Formula & Symmetry & System & Theory & Remark & m$_{e}$* [m_e] \\
\hline
Lu2S3 & R-3m & +1% biaxial strain in the (0001) plane & HSE06+D3 & - & 0.58 \\
C$_{6}$N$_{6}$O$_{3}$ & P2$_{1}$ & P = 6 GPa & HISS & doubtful & 1.96 \\
Ba$_{3}$Br$_{2}$F$_{4}$ & I4/mmm & - & r²SCAN & - & 0.61 \\
C6H8B2O4 & P-1 & +2.4% biaxial strain in the (010) plane, other dimensions held & N12-SX & - & 1.80 \\
LiTiIrSn & F$\bar{4}$3m & - & mTASK & doubtful & 1.47 \\
RbPb$_{2}$LaCl$_{8}$ & Pmmm & - & r2SCAN+rVV10 & - & 0.52 \\
LiBaB$_{3}$S$_{6}$ & Cc & - & r²SCAN & - & 2.40 \\
Sr$_{2}$Ca$_{2}$Sb$_{2}$S & I4/mmm & - & r2SCAN+rVV10 & - & 0.31 \\
α-quartz GeO2 & P3121 & - & MS2 & - & 0.40 \\
InVO$_{4}$-III & - & biaxial ε$_{∥}$ = +2%, (001) plane & HSE & - & 1.98 \\
C$_{18}$H$_{20}$O$_{4}$ & P$\bar{1}$ & - & r2SCAN+rVV10 & - & 1.70 \\
Si3Ge2Sn & Imm2 & - & TASK & - & 0.31 \\
Dy$_{3}$NTe$_{3}$ & P2$_{1}$/c & - & r2SCAN+rVV10 & - & 1.09 \\
C$_{9}$H$_{18}$N$_{2}$O$_{3}$S & P$\bar{1}$ & - & r2SCAN+rVV10 & - & 3.30 \\
CaMgSi$_{2}$P$_{4}$ & I$\bar{4}$ & - & TASK & - & 0.84 \\
GaAlP2 & I-42d & - & r²SCAN & - & 0.38 \\